First-principles data

Calculations on hexagonal GaAu2Ca in #194 with r2SCAN meta-GGA yield an unscreened plasma frequency of 5.64 eV, an RMS Fermi velocity of 8.28 ×10⁵ m/s, a ρ·λ of 13.7 ×10⁻¹⁶ Ω m², a minimum plasma energy ħω_p of 3.93 eV, a plasma frequency along the direction where it is highest of 6.32 eV and a best-axis ρλ of 11.4 ×10⁻¹⁶ Ω m².

With r2SCAN meta-GGA, we obtain for monoclinic Pd3Sr2Ba2 in #12 an unscreened plasma frequency of 2.14 eV, an RMS Fermi velocity of 4.15 ×10⁵ m/s, a ρ·λ of 47.6 ×10⁻¹⁶ Ω m², a minimum plasma energy ħω_p of 2.07 eV, a plasma frequency along the direction where it is highest of 2.26 eV and a best-axis ρλ of 40.6 ×10⁻¹⁶ Ω m².

With r2SCAN meta-GGA, we obtain for orthorhombic In5ZnBa6 in #65 an unscreened plasma frequency of 3.43 eV, an RMS Fermi velocity of 4.82 ×10⁵ m/s, a ρ·λ of 22.9 ×10⁻¹⁶ Ω m², a minimum plasma energy ħω_p of 3.27 eV, a plasma frequency along the direction where it is highest of 3.55 eV and a best-axis ρλ of 20.7 ×10⁻¹⁶ Ω m².

Calculations on tetragonal SnNi3La2Ge4 in #115 with r2SCAN meta-GGA yield an unscreened plasma frequency of 3.70 eV, an RMS Fermi velocity of 5.19 ×10⁵ m/s, a ρ·λ of 19.9 ×10⁻¹⁶ Ω m², a minimum plasma energy ħω_p of 1.99 eV, a plasma frequency along the direction where it is highest of 4.31 eV and a best-axis ρλ of 15.1 ×10⁻¹⁶ Ω m².